DFT results

| Formula | Symmetry | Case | Method | ΔE for the lowest-energy site swap of two unlike atoms [eV] |
|---|---|---|---|---|
| hexagonal ScMn$_6$Sn$_6$ intermetallic | P6/mmm | - | r²SCAN | 1.16 |
| rhombohedral Sr$_4$RuO$_6$ (strontium ruthenium oxide) | R-3c | - | r²SCAN | 3.02 |
| monoclinic CsAgHfS$_3$ (cesium silver hafnium sulfide) | P2$_1$/m | elements: metals | HSE | 1.32 |
| cubic Ga$_4$Sb$_3$N | P-43m | - | r²SCAN | 0.74 |